With DFT (r2SCAN), we obtain for tetragonal Ti4NbRh3 (P4/mmm) a formation energy relative to the convex hull of 48 meV per atom, a cohesive energy of 5.81 eV/atom, a N(EF) of 0.96 per eV per atom, an unrenormalized Sommerfeld coefficient γ0 of 18.16 mJ/(mol K²) and a ρ_calc of 8.02 g/cm³.
With DFT (r2SCAN), we obtain for orthorhombic Sr6Ag5Zn (Cmmm) a formation energy relative to the convex hull of 60 meV per atom, a cohesive energy of 2.43 eV/atom, a N(EF) of 0.84 per eV per atom, an unrenormalized Sommerfeld coefficient γ0 of 23.8 mJ/(mol K²) and a ρ_calc of 5.29 g/cm³.
With DFT (r2SCAN), we obtain for monoclinic Th2Cr2C3 (C2/m) a formation energy relative to the convex hull of 45 meV per atom, a cohesive energy of 6.20 eV/atom, a N(EF) of 0.44 per eV per atom, an unrenormalized Sommerfeld coefficient γ0 of 7.35 mJ/(mol K²), a ρ_calc of 9.67 g/cm³ and a ΔEf with SOC of -0.245 eV/atom.
With DFT (r2SCAN), we obtain for tetragonal LaNiPdSbAs (P4/nmm) a formation energy relative to the convex hull of 50 meV per atom, a cohesive energy of 4.51 eV/atom, a N(EF) of 0.39 per eV per atom, an unrenormalized Sommerfeld coefficient γ0 of 4.60 mJ/(mol K²), a ρ_calc of 8.40 g/cm³ and a ΔEf with SOC of -0.890 eV/atom.
Calculations on Y3Si5 (Fdd2) with DFT (r2SCAN) yield a formation energy relative to the convex hull of 7 meV per atom, a cohesive energy of 5.18 eV/atom, a N(EF) of 0.39 per eV per atom, an unrenormalized Sommerfeld coefficient γ0 of 7.36 mJ/(mol K²) and a ρ_calc of 4.19 g/cm³.
Calculations on monoclinic Ba12Pt2Au5 (C2/m) with DFT (r2SCAN) yield a formation energy relative to the convex hull of 45 meV per atom, a cohesive energy of 3.41 eV/atom, a N(EF) of 0.76 per eV per atom, an unrenormalized Sommerfeld coefficient γ0 of 34.2 mJ/(mol K²), a ρ_calc of 5.94 g/cm³ and a ΔEf with SOC of -0.602 eV/atom.
Calculations on cubic HfVCo4 (F-43m) with DFT (r2SCAN) yield a formation energy relative to the convex hull of 79 meV per atom, a cohesive energy of 5.12 eV/atom, a N(EF) of 0.85 per eV per atom, an unrenormalized Sommerfeld coefficient γ0 of 12.00 mJ/(mol K²), a ρ_calc of 10.01 g/cm³ and a ΔEf with SOC of -0.137 eV/atom.
Calculations on tetragonal MnCo2GaC (P4/mmm) with DFT (r2SCAN) yield a formation energy relative to the convex hull of 160 meV per atom, a cohesive energy of 4.65 eV/atom, a N(EF) of 0.41 per eV per atom, an unrenormalized Sommerfeld coefficient γ0 of 4.85 mJ/(mol K²) and a ρ_calc of 7.63 g/cm³.